First-principles data

UPtRbS3 [Cmcm, no. 63] | DFT (r2SCAN) | cohesive energy 4.85 eV/atom | states at Fermi level 0.43 per eV per atom | unenhanced Sommerfeld coefficient 6.06 mJ/(mol K²) | density 6.87 g/cm³ | formation energy with spin-orbit coupling -1.391 eV/atom
IrTiSi [Pnma, no. 62] | DFT (r2SCAN) | vibrational entropy (50 K) 6.0 J/(mol K) | vibrational entropy (100 K) 23.4 J/(mol K) | vibrational entropy (200 K) 56.7 J/(mol K) | vibrational entropy (298 K) 81.6 J/(mol K) | vibrational entropy (600 K) 130.5 J/(mol K) | vibrational entropy (1000 K) 168.0 J/(mol K)
Hf4AlC3 [P63/mmc] | DFT (r2SCAN) | vibrational entropy (50 K) 12.0 J/(mol K) | vibrational entropy (100 K) 52.0 J/(mol K) | vibrational entropy (200 K) 126.4 J/(mol K) | vibrational entropy (298 K) 184.0 J/(mol K) | vibrational entropy (600 K) 306.4 J/(mol K) | vibrational entropy (1000 K) 404.0 J/(mol K)
Er2Mn2O7 [Fd-3m] | r2SCAN+U | vibrational entropy (50 K) 14 J/(mol K) | vibrational entropy (100 K) 47 J/(mol K) | vibrational entropy (200 K) 125 J/(mol K) | vibrational entropy (298 K) 197 J/(mol K) | vibrational entropy (600 K) 360 J/(mol K) | vibrational entropy (1000 K) 493 J/(mol K)
Ta2O5 [Cmmm, no. 65], at p = 3 GPa | DFT (PBEsol) | lowest optical phonon at the zone centre (negative if imaginary) 18.01 cm⁻¹ | mean linear thermal expansion coefficient at 300 K -2.178 10⁻⁶/K | mean Grüneisen parameter at 300 K -0.686 | heat capacity at constant pressure at 300 K 132.86 J/(mol K) | entropy at 298.15 K 143.71 J/(mol K); vs measured: Ta2O5 (phase not stated) at ambient pressure: linear thermal expansion coefficient = 0.8 10⁻⁶/K (300 to 673 K), heat capacity = 135.1 J/(mol K) (298 K), standard entropy = 34.2 cal/(mol K) (298 K)
Ag4Pd3Sc2 [C2/m, no. 12] | DFT (r2SCAN) | energy above hull 59 meV/atom | cohesive energy 4.00 eV/atom | states at Fermi level 0.49 per eV per atom | unenhanced Sommerfeld coefficient 10.44 mJ/(mol K²) | density 9.17 g/cm³
CrO3 [P21/c, no. 14] | r2SCAN+rVV10 | vibrational entropy (50 K) 13.6 J/(mol K) | vibrational entropy (100 K) 32.0 J/(mol K) | vibrational entropy (200 K) 64.0 J/(mol K) | vibrational entropy (298 K) 89.2 J/(mol K) | vibrational entropy (600 K) 144.4 J/(mol K) | vibrational entropy (1000 K) 191.2 J/(mol K); vs measured: CrO3 (Ama2): standard entropy = 72 J/(mol K) (298 K)
PtY4PS2 [P2/m, no. 10] | DFT (r2SCAN) | energy above hull 86 meV/atom | cohesive energy 5.83 eV/atom | states at Fermi level 0.51 per eV per atom | unenhanced Sommerfeld coefficient 9.68 mJ/(mol K²) | density 5.94 g/cm³ | formation energy with spin-orbit coupling -1.894 eV/atom